According to r²SCAN with spin–orbit coupling, electron carriers in ordered PtSe0.5S1.5 in No. 12 (remark: The undoped crystal's own electrons and holes change the coefficient by 10 μV/K or more up to 10¹⁸ per cm³ at 900 K, and the second set's often at heavier doping and lower temperature too. Those values hang on the gap, and on giving electrons and holes the same relaxation time. r2SCAN usually makes a gap too narrow. HSE06 gives these bands a gap of 1.45 eV) has a Seebeck coefficient S at T = 300 K and doping concentration 1e+18 cm⁻³ of -573 μV K⁻¹, a Seebeck coefficient S at T = 300 K and doping concentration 1e+19 cm⁻³ of -376 μV K⁻¹, a Seebeck coefficient S at T = 300 K and doping concentration 1e+20 cm⁻³ of -191 μV K⁻¹ and a Seebeck coefficient S at T = 300 K and doping concentration 1e+21 cm⁻³ of -69 μV K⁻¹.
According to r²SCAN with spin–orbit coupling, electrons in NaYMgWO6 in P21 (remark: The electrons are so heavy that they may hop rather than move in bands, which the calculation assumes) has a Seebeck coefficient S at T = 300 K and doping concentration 1e+18 cm⁻³ of -698 μV K⁻¹, a Seebeck coefficient S at T = 300 K and doping concentration 1e+19 cm⁻³ of -500 μV K⁻¹, a Seebeck coefficient S at T = 300 K and doping concentration 1e+20 cm⁻³ of -308 μV K⁻¹ and a Seebeck coefficient S at T = 300 K and doping concentration 1e+21 cm⁻³ of -145 μV K⁻¹.
At the r2SCAN level, La3Ag2Ga3 in No. 63 shows an ε′(633 nm) of -1.3 and an absorptive part ε_2 of the complex permittivity for 633 nm light of 19.
According to PBEsol, Hf replacing Ti (8-fold site) in Ti3Co5 in No. 65 (1 in 12) has an a-axis lattice constant of 6.427 Å, a lattice parameter b of 7.652 Å, a length of lattice vector c of 3.878 Å, a ⟨d_NN⟩ (dopant site, 8-fold coordination) of 2.518 Å and a per-atom volume change ΔV/V_0 of 1.413 %.
At the r2SCAN level, Sc3PdS in No. 63 shows a bandwidth of hyperbolic dispersion of 0.00 eV and an average interband ε₂ between 800 and 2500 nm of 33.
At the r²SCAN+rVV10 level, TiO2(100) [P42/mnm] covered by trigonal Li2ZrF6(10-10) shows an ideal work of separation of 0.309 J/m2, a shortest distance across the interface of 1.98 Å and an interfacial dipole of -0.101 eV.
At the r2SCAN level, orthorhombic CaNbO3 (at 600 K) shows a frequency ω at which the normalized cumulative κ_L reaches 50% of 89 cm-1 and a frequency ω at which the normalized cumulative κ_L reaches 90% of 317 cm-1.
At the r²SCAN with spin–orbit coupling level, Ba3Hf2Se7 in I4/mmm (remark: The undoped crystal's own electrons and holes change the coefficient by 10 μV/K or more up to 10¹⁸ per cm³ at 600 K and up to 10¹⁹ at 900 K, and the second set's often at heavier doping and lower temperature too. Those values, of which some even have their sign reversed, hang on the gap, and on giving electrons and holes the same relaxation time. r2SCAN usually makes a gap too narrow. HSE06 gives these bands a gap of 0.94 eV) shows an intrinsic electrical conductivity divided by the relaxation time at 300 K of 2.3e-05 ×10¹⁸ per Ω m s, an intrinsic electrical conductivity divided by the relaxation time at 600 K of 0.024 ×10¹⁸ per Ω m s and an intrinsic electrical conductivity divided by the relaxation time at 900 K of 0.32 ×10¹⁸ per Ω m s.